MgZnBi (C2/m) by r2SCAN+rVV10 -> Im ε_inter at ħω = 0.5 eV 5.8, Im ε_inter at ħω = 0.75 eV 23, Im ε_inter at ħω = 1 eV 23, Im ε_inter at ħω = 1.25 eV 22, Im ε_inter at ħω = 1.5 eV 27, Im ε_inter at ħω = 2 eV 26
CuBS2(110)/Na2HgO2(110) interface by r2SCAN+rVV10 -> separation work 0.67 J/m², d_min (film–substrate) 1.40 Å, interface dipole potential step ΔV 1.72 eV
monoclinic MgTa2(P2O7)3 (P21/c) by r2SCAN meta-GGA -> electron effective mass along [010] 3.5 m_e, electron effective mass at 12° from the normal to the ab plane 8.2 m_e, effective electron mass at 12° to the a direction 32 m_e
tetragonal NbSiO4 (I41/amd) by r2SCAN meta-GGA -> electron effective mass for density of states calculations 5.5 m_e, Nc at 300 K 3.2e+20 cm⁻³, energy offset of the next same-spin conduction band 0.00 eV, hole effective mass mp* 1.7 m_e, hole density-of-states effective mass 1.7 m_e, VB effective density of states at 300 K 5.7e+19 cm⁻³
tetragonal Sc2ZrRu5B2 (P4/mbm) by r2SCAN meta-GGA -> resistivity–mean free path product along the worst axis 23.6 ×10⁻¹⁶ Ω m²
trigonal Li2ThP2 (P-3m1), for T = 600 K by r2SCAN meta-GGA -> 50% thermal conductivity accumulation frequency at 100 nm grain size 70 cm⁻¹, 90% thermal conductivity accumulation frequency at 100 nm grain size 216 cm⁻¹
Cu2GaAlO4 (P-3m1), at 600 K by r2SCAN meta-GGA -> κL along a in a single 100 nm grain 9.7 W/mK, lattice contribution to the thermal conductivity along b within one grain of size 100 nm 9.7 W/mK, c-axis lattice thermal conductivity of a single 100 nm grain 10 W/mK
orthorhombic C8H12N2S2Zn2 (Cmc21) by r2SCAN+rVV10 -> computed band gap 3.4 eV